First-principles data

formula	symmetry	theory	remark	mixing energy relative to Be2Zn3O5 and Be2Mg3O5 in the Imm2 structure [meV atom⁻¹]
Be2MgZn2O5	Cm	LAK	doubtful: it includes the strain energy of another functional's geometry	-2.591